| Compound | Symmetry | Case | Method | Median speed of the phonons responsible for heat conduction along the easiest heat-flow direction [km s⁻¹] | Median lifetime of the phonons responsible for heat conduction along the easiest heat-flow direction [ps] |
|---|---|---|---|---|---|
| NaCr$_3$O$_8$ | C2/m | at T = 300 K | r2SCAN+U | 2.8 | 3.1 |
| Cu3(TeO3)2Br2 | C2/m | at 300 K | r2SCAN+rVV10 | 2.3 | 5.5 |